First-principles data

CrTiCN (space group Pm)
functional: HSEsol
net magnetisation: 0.00 μB per formula unit